PdCu3(110)/cubic CdS(110) interface | r²SCAN+rVV10 | closest atomic contact across the interface: 2.25 Å | interface dipole: -0.69 eV
Ni3N(0001)/NbBO4(110) interface | r²SCAN+rVV10 | closest atomic contact across the interface: 1.88 Å
Bi2MgO6(101)/trigonal SiO2(10-10) interface | r²SCAN+rVV10 | closest atomic contact across the interface: 1.61 Å
CuAl2(110)/BaCu2Se2(001) interface | r²SCAN+rVV10 | closest atomic contact across the interface: 2.37 Å | interface dipole: -0.60 eV
tetragonal BaTiO3(210)/SnSe(100) [Pnma] interface | r²SCAN+rVV10 | closest atomic contact across the interface: 2.13 Å
MoN(11-20)/AlGa3N4(010) [wurtzite (11-20)] interface | r²SCAN+rVV10 | closest atomic contact across the interface: 1.91 Å | interface dipole: 0.35 eV
Im-3m W(110) on F-43m GaP(110) | r²SCAN+rVV10 | closest atomic contact across the interface: 2.38 Å | interface dipole: 0.62 eV
Sb2Te(0001)/GaS(0001) interface | r²SCAN+rVV10 | closest atomic contact across the interface: 3.67 Å | interface dipole: -0.05 eV
AlB2-type YSi2(10-10)/GaAs(110) interface, fit 4 | r²SCAN+rVV10 | closest atomic contact across the interface: 2.34 Å | interface dipole: 0.380 eV
CaF2(111)/Si(111) interface, fit 3 | r²SCAN+rVV10 | closest atomic contact across the interface: 1.75 Å
β-W(111)/Ba2NF(0001) interface | r²SCAN+rVV10 | closest atomic contact across the interface: 2.03 Å | interface dipole: 1.86 eV
WN(0001)/Ag2O3(010) interface | r²SCAN+rVV10 | closest atomic contact across the interface: 1.99 Å | interface dipole: -0.92 eV
TaN(10-11) [P-6m2]/CaHCl(001) interface | r²SCAN+rVV10 | closest atomic contact across the interface: 2.57 Å | interface dipole: 1.18 eV
P63/mmc Ti3SiC2(0001) on P2/c ScNbO4(010) | r²SCAN+rVV10 | closest atomic contact across the interface: 1.94 Å | interface dipole: 1.26 eV
ScPd3(110)/MgGeN2(010) interface | r²SCAN+rVV10 | closest atomic contact across the interface: 2.04 Å | interface dipole: -0.27 eV
TaRu(101)/BaZrO3(100) interface | r²SCAN+rVV10 | closest atomic contact across the interface: 2.06 Å | interface dipole: 2.09 eV
Cu(100)/CaMgC2O6(10-14) interface | r²SCAN+rVV10 | closest atomic contact across the interface: 2.18 Å | interface dipole: 0.98 eV
PdTe2(0001)/tetragonal BaTiO3(100) interface | r²SCAN+rVV10 | closest atomic contact across the interface: 3.07 Å | interface dipole: -0.18 eV
BaPd(010)/tetragonal ZrO2(001) interface | r²SCAN+rVV10 | closest atomic contact across the interface: 2.56 Å | interface dipole: -1.67 eV
WN(0001)/SeO2(100) interface | r²SCAN+rVV10 | closest atomic contact across the interface: 1.77 Å | interface dipole: -1.34 eV
Im-3m Ta(100) on R-3 CaPtF6(11-20) | r²SCAN+rVV10 | closest atomic contact across the interface: 1.95 Å | interface dipole: -1.97 eV
Th(111)/BaZnO2(0001) interface | r²SCAN+rVV10 | closest atomic contact across the interface: 2.15 Å | interface dipole: 1.65 eV
RuO2(100)/AlSb(110) interface | r²SCAN+rVV10 | closest atomic contact across the interface: 1.75 Å | interface dipole: 1.31 eV
TmIn3(110)/CuInTe2(110) interface | r²SCAN+rVV10 | closest atomic contact across the interface: 2.61 Å | interface dipole: -0.908 eV